## Mg3HgZn2S2Se4 (P1)
r2SCAN+D4 results
ΔE_mix vs. Imm2 Mg2ZnSSe2 and Imm2 Hg2ZnSSe2: 1.324 meV atom⁻¹